Simulation summary

Q: What does DFT (PBEsol) give for Ba3SrV2O8 (space group Amm2) (remark: another spin order may be lower)?
A: The net moment is 1.55 μB/formula unit.

Task: estimate the DFT (r2SCAN) result for MoSb2O6 (space group Aea2).
Answer: total spin moment per formula unit 0.00 μB

Task: estimate the DFT (r2SCAN) result for Gd2Fe3Si5 (space group P4/mnc).
Answer: magnetic moment 0.00 μB/formula unit

Q: What does hybrid DFT (HSE06) give for RuCo2Ni (space group R3m) (remark: doubtful: the run may have ended in a false, metastable or unconverged electronic or spin state; another spin order may be lower)?
A: The total spin moment is 5.85 μB/formula unit.